First-principles data

formula	method	remark	vibrational entropy at 300 K [k_B per atom]	vibrational zero-point energy [meV atom⁻¹]
TeO2-Li2O-Nb2O5 glass (molar ratio 80:15:5)	r2SCAN+rVV10	a learned potential made the glass	2.75	63.8
SnInGaOx glass (Sn:In:Ga = 42:31:27)	r2SCAN+rVV10	a learned potential made the glass	2.44	67.1
Pb0.46W0.4Te0.14O1.94 glass	r2SCAN+rVV10	a learned potential made the glass; the cells have voids	3.32	61.2
C-Si glass (15 at.% Si, balance C, ρ = 2.808 g/cm³)	r2SCAN+rVV10	a learned potential made the glass	0.789	145
Hf0.62Nb0.23Sc0.1Zr0.05O2.06 glass	r2SCAN+rVV10	a learned potential made the glass	2.37	69.1
boron-nitrogen-hydrogen glass (59 at.% B, 30 at.% N and 11 at.% H, ρ = 1.821 g/cm³)	r2SCAN+rVV10	a learned potential made the glass	0.896	151
amorphous Si95Mg5 oxynitride with 16% N	r2SCAN+rVV10	a learned potential made the glass; the cells have voids	1.58	105
W0.65Si0.29Al0.06 glass	DFT-r2SCAN	a learned potential made the glass; some cells are partly ordered	3.81	37.4
Fe0.68B0.18Zr0.14 glass	DFT-r2SCAN	a learned potential made the glass	3.19	45.8
amorphous Hf77Nb23 oxide	r2SCAN+rVV10	a learned potential made the glass	2.41	68.9
silicon oxynitride glass (SiO0.781N0.813)	r2SCAN+rVV10	a learned potential made the glass	1.38	109
Ge0.42S0.35Se0.23 glass	r2SCAN+rVV10	a learned potential made the glass	4.23	34.1
Al0.68P0.14Si0.11B0.07O1.69 glass	r2SCAN+rVV10	a learned potential made the glass	1.64	98.8
amorphous Ga39Ta33Hf28 oxide	r2SCAN+rVV10	a learned potential made the glass	2.42	70.5
amorphous Zr70La30 oxynitride with 20% N	r2SCAN+rVV10	a learned potential made the glass	2.55	62.5
Si0.52Y0.37Al0.11O1.76 glass	r2SCAN+rVV10	a learned potential made the glass	2.00	87.8